First-principles data

When sulvanite-type Cu3Te4V in P-43m, cubic (temperature: 900, bands: hse06, carriers: electrons, doping: 19) is calculated with r2SCAN's bands fitted to HSE06's (with spin-orbit coupling), the SOC-included HSE06 gap of the input bands is 1.05 eV. When the (21-30) face of K2P7Pd9Zr3 in P-6, hexagonal is calculated with r2SCAN+rVV10, the γ_surf is 1.29 J m⁻². We ran r2SCAN+rVV10 on HgK2Se in Fm-3m, cubic and found that its me* (DOS) is 1.1 m_0, its conduction-band effective DOS at 300 K is 2.8e+19 cm^-3, its energy of the next conduction band above the lowest one is 0.65 eV, its effective mass (holes) is 0.70 m_0, its mh* (DOS) is 2.0 m_0 and its NV (300 K) is 7.1e+19 cm^-3. When STeTi6 in Pm, monoclinic is calculated with r2SCAN+rVV10, the average DOS within approximately ±0.4 eV of the Fermi level is 0.796 states/eV per atom and the energy relative to the Amm2 ordering with 0% unlike pairs is 0.598 meV/atom.